Calculated properties

Q: What does r2SCAN+U+rVV10 give for Cu₃PdO₄ (copper palladium oxide) [Cmmm, orthorhombic] (remark: the magnetic order is undecided)?
A: The net moment is 0.00 μB/formula unit.

Q: What does r2SCAN+U+rVV10 give for LaAg2MnCl8 [P-1]?
A: The net moment is 4.00 μB/formula unit.

Q: What does r²SCAN give for LaY3Ag4 [P4/mmm]?
A: The net moment is 0.10 μB/formula unit.

Task: estimate the HSE06 result for RbClO₃ [R3m, rhombohedral].
Answer: net moment 0.00 μB/formula unit